DFT results

Formula  Space group  Theory  Result
chalcopyrite copper aluminum disulfide  -  PET-OMAD-S (machine-learned potential)  unit cell volume 288.8 Å³; number of atoms in the cell 16; volume per atom 18.05 Å³
CoMnLiAs  F$\bar{4}$3m, No. 216  DFT (r2SCAN)  cell volume 191.2 Å³; number of formula units Z 4; volume per atom 11.95 Å³
MgZnSe2  P-4m2  SCAN+rVV10  cell volume 96.47 Å³; number of formula units Z 1
Cu8Al7BO16  R-3m  B3LYP  cell volume V (hexagonal axes, 96 atoms) 949.4 Å³
SnSiO$_3$  R$\bar{3}$, No. 148  PET-OMat-S (machine-learned potential)  cell volume V (hexagonal axes) 420.3 Å³; number of atoms in the cell 30; volume per atom 14.01 Å³
TiHf$_2$N$_2$  C2/m, No. 12  r²SCAN+D3(BJ)-ATM  cell volume V 128.9 Å³; number of formula units Z 2
ZrSi$_2$O$_6$  C222, No. 21  DFT-PBEsol  unit cell volume (18 atoms) 309.3 Å³
Ti5Ta2Si2N10  R-3m  DFT (r2SCAN)  conventional cell volume (hexagonal axes, Z = 3) 576.3 Å³